{"formula": "RbCo3O6", "sg": "C2/m, No. 12", "xc": "DFT-HSE06", "largest single-site spin moment (m_max) [Bohr magnetons]": 1.031}
{"formula": "KBi2CuS4", "sg": "Cmc2_1, No. 36", "case": "antisite K on the Cu sublattice, at the allowed chemical potentials that minimize its formation energy", "xc": "r2SCAN with HSE06 band edges", "formation energy with the Fermi level at midgap [eV]": 2.22}
{"formula": "MgAuZn", "sg": "P-62m, No. 189", "xc": "DFT-r2SCAN", "elastic stiffness C11 [GPa]": 118, "elastic stiffness C12 [GPa]": 71.7, "elastic stiffness C13 [GPa]": 83.9, "elastic stiffness C33 [GPa]": 97.5, "elastic stiffness C44 [GPa]": 36.8}
{"formula": "HfGa2Al", "sg": "I4/mmm, No. 139", "xc": "DFT-r2SCAN", "imaginary part of the interband dielectric function at 3 eV": 32, "imaginary part of the interband dielectric function at 5 eV": 13}